Simulation summary

crystal & symmetry & case & observed & theory & remark & result \\
\hline
double perovskite Sc2MnNiO6 & - & (010) slab, 10.7 Å thin film & - & PBEsol & not the ground state & specific surface energy 1.57 J m⁻² \\
Hf2TiNi4As4 & Pm & - & - & r2SCAN & - & D(E_F) 0.19 per eV per atom \\
Y2Ti2O7 & Cmc21 & hole carriers & - & r²SCAN + SOC & The holes are so heavy that they may hop rather than move in bands, which the calculation assumes & Seebeck coefficient α for a doping density of 1e+18/cm³ at 600 K 832 μV K⁻¹; Seebeck coefficient α for a doping density of 1e+19/cm³ at 600 K 633 μV K⁻¹; Seebeck coefficient α for a doping density of 1e+20/cm³ at 600 K 435 μV K⁻¹; Seebeck coefficient α for a doping density of 1e+21/cm³ at 600 K 236 μV K⁻¹ \\
cubic GeTe (111) on a Li3P (0001) substrate & - & - & - & r²SCAN+rVV10 & - & ideal work of separation (W_sep) 0.808 J m⁻²; minimum atom–atom distance between film and substrate 2.38 angstrom; interface dipole barrier 1.82 eV \\
BaAl2Si2O8 & P-3 & - & BaAl2Si2O8 (phase not stated): formation enthalpy -4222.1 kJ/mol, or -3.3661 eV/atom (298 K) & r²SCAN+rVV10 & - & formation energy -3.30 eV atom⁻¹ \\
Co2Rh & P-3m1 & - & - & r²SCAN+rVV10 & - & net spin moment 1.51 μB per atom \\
MgV4O10 & P-1 & - & - & r²SCAN+U & - & θ_CW 26 K \\
NbCrCo & Imma & at 3 GPa & - & HSE06 & without LO-TO splitting & maximum zone-center phonon frequency (no LO-TO splitting) 336 1/cm \\